* GaInP2 (P3m1): LDA unit cell volume (8 atoms) 177.4 Å³
* beta′-AgZn (Pm-3m): r2SCAN unit cell volume (Z = 1) 31.09 Å³, volume per atom 15.55 Å³
* Ga2AlAsNP (C2221): PBE unit cell volume 424.2 Å³, number of atoms in the cell 24
* RbKTe5 (Cm): r2SCAN unit cell volume (14 atoms) 548.7 Å³
* CrMnO6Ti2 (P1): r²SCAN+U unit cell volume 108.0 Å³, number of atoms in the cell 10, volume per atom 10.80 Å³
* C2Cu3Pd3 (R32): PBEsol unit cell volume (hexagonal axes, Z = 3) 287.7 Å³
* Cl7CoFeHo (P-1): r²SCAN+U+rVV10 unit cell volume (Z = 8) 2016 Å³
* defect chalcopyrite Al2CdTe4 (I-4): HSEsol unit cell volume (14 atoms) 445.1 Å³
* Ir3RuTm2 (P6_3/mmc): r2SCAN unit cell volume 207.8 Å³, number of formula units Z 2
* C4GePb2Si2Sn (P1): OFR2 unit cell volume 161.6 Å³, number of formula units Z 1
* TiTaB4 (P6/mmm): r2SCAN unit cell volume (6 atoms) 52.80 Å³
* Ge(SO4)2·2H2O (P21/c): r²SCAN+rVV10 unit cell volume 324.0 Å³, number of atoms in the cell 34
* Fe2RuPt9 (P4/mmm): r2SCAN unit cell volume 177.5 Å³, number of formula units Z 1
* Cs2S9Sc6 (P-31m): r2SCAN unit cell volume (Z = 1) 408.9 Å³
* MgSe2Zn (R3m): r2SCAN unit cell volume (hexagonal axes) 587.0 Å³, number of atoms in the cell 24
* GaO3Sc (R32): MACE-MPA-0 (machine-learned potential) unit cell volume (hexagonal axes) 329.7 Å³, number of formula units Z 6